r2SCAN with HSE06 band edges gives S_Zn in Zn₃MgS₄ in P-43m a transition level above valence band (+2/+1) of 0.24 eV, a transition level below conduction band (+2/+1) of 3.33 eV, a transition level above valence band (+1/0) of 0.90 eV, a transition level below conduction band (+1/0) of 2.67 eV, a transition level above valence band (0/-1) of 2.04 eV and a transition level below conduction band (0/-1) of 1.53 eV.
DD-RSH-CAM predicts that Sn_Bi in strontium bismuth niobate in Cmc2₁ has a transition level above valence band (+1/-1) of 2.96 eV and a transition level below conduction band (+1/-1) of 1.37 eV.
r2SCAN with HSE06 band edges predicts that Al on Si's site in MgCdSi2As4 in I-4 (site 2b at 0 0 0.5) has a transition level above valence band (0/-1) of 0.03 eV and a transition level below conduction band (0/-1) of 1.85 eV.
r2SCAN with HSE06 band edges predicts that Liᵢ in β-bismuth oxide has a transition level above valence band (+1/0) of 2.67 eV and a transition level below conduction band (+1/0) of 0.00 eV.